First-principles data

crystal & space group & case & expt. & method & remark & result \\
\hline
trigonal Ga$_{3}$Al$_{3}$N$_{4}$P$_{2}$ & P3m1 & neutral Ga-on-P antisite defect (site 1 of 2), 36 atoms per supercell & - & PBEsol & - & density of states within about 0.4 eV of the Fermi level 0.095 states/eV per atom \\
orthorhombic Pt$_{6}$Cu$_{5}$As & Immm & - & - & HSE06 & - & density of states within about 0.4 eV of the Fermi level 0.295 states/eV per atom \\
monoclinic Sr$_{3}$FeCu$_{2}$O$_{6}$ & C2/m & with the lattice vectors of Ca$_{3}$FeCu$_{2}$O$_{6}$ & - & LDA & - & density of states within about 0.4 eV of the Fermi level 0.288 states/eV per atom; spin polarisation near the Fermi level -55.55 %; largest spin moment on one atom 2.518 μB \\
ScCo2AlGa & Cmme & 2 + 2 superlattice & - & TASK & - & density of states within about 0.4 eV of the Fermi level 0.582 states/eV per atom \\
Ti2AlN & P63/mmc & Ag substituting for Al, 12.5% Ag & - & LDA & - & density of states within about 0.4 eV of the Fermi level 0.478 states/eV per atom \\
cubic LaFeAl$_{3}$ & Pm$\bar{3}$m & - & - & PBEsol & - & density of states within about 0.4 eV of the Fermi level 0.364 states/eV per atom; shear modulus (Hill average) 69.26 GPa; Young's modulus (Hill average) 166.8 GPa; elastic constant C11 238.9 GPa; elastic constant C12 21.52 GPa; elastic constant C44 50.80 GPa \\
L12 CrPt3 & Pm-3m & - & ordered moment = 2.22 μB (for Cr, 300 K, ordered alloy) & LDA & - & density of states within about 0.4 eV of the Fermi level 1.072 states/eV per atom; spin polarisation near the Fermi level 59.92 %; largest spin moment on one atom 2.571 μB; magnetocrystalline anisotropy (positive for an easy axis) 0.000 meV/atom; magnetocrystalline anisotropy per volume (positive for an easy axis) 0.000 MJ/m³; orbital moment of the most magnetic element 0.143 μB \\
trigonal Mg$_{3}$RuZn$_{8}$ & P3m1 & Cd atom occupying a Mg lattice site (next to 1 Mg, 3 Ru and 12 Zn), substituted fraction x = 1/9 & - & PBEsol & - & density of states within about 0.4 eV of the Fermi level 0.251 states/eV per atom \\
TiCoNiAl & P4222 & - & - & r2SCAN & - & density of states within about 0.4 eV of the Fermi level 0.744 states/eV per atom \\
OsN2 & Pnnm & - & - & PBEsol & - & density of states within about 0.4 eV of the Fermi level 0.361 states/eV per atom; shear modulus (Hill average) 241.2 GPa; Young's modulus (Hill average) 601.4 GPa; Poisson's ratio (Hill average) 0.246; longitudinal speed of sound in a polycrystal 7.281 km/s; transverse speed of sound in a polycrystal 4.223 km/s \\
monoclinic Y$_{5}$W$_{2}$S$_{12}$ & C2/m & - & - & r2SCAN & doubtful: a missing or small moment may come from starting with too little spin, or none & density of states within about 0.4 eV of the Fermi level 0.269 states/eV per atom \\
orthorhombic Mg$_{3}$ZrPt$_{2}$ & Pmc2$_{1}$ & neutral Mg vacancy defect (next to 8 Mg, 5 Pt and 2 Zr), 24 atoms per supercell & - & PBEsol & - & density of states within about 0.4 eV of the Fermi level 0.536 states/eV per atom \\
rhombohedral Mo$_{3}$PdSe$_{8}$ & R$\bar{3}$ & - & - & WC & - & density of states within about 0.4 eV of the Fermi level 0.588 states/eV per atom; spin polarisation near the Fermi level -14.73 %; largest spin moment on one atom 1.063 μB \\
orthorhombic BaCaRu$_{2}$O$_{6}$ & Pmn2$_{1}$ & external pressure of 2.5 GPa & - & PBEsol & - & density of states within about 0.4 eV of the Fermi level 0.802 states/eV per atom \\
monoclinic InGa$_{3}$N$_{2}$Sb$_{2}$ & C2 & Sn atom occupying a Sb lattice site, x_Sn = 25% & - & r2SCAN+SOC & - & density of states within about 0.4 eV of the Fermi level 0.216 states/eV per atom \\
monoclinic AlNb$_{2}$W$_{3}$ & P2/m & - & - & SG4 & - & density of states within about 0.4 eV of the Fermi level 0.707 states/eV per atom \\